Computed values

Calculations on PbEuI4 (C2/m) with HSE06 yield a calculated energy gap of 2.57 eV.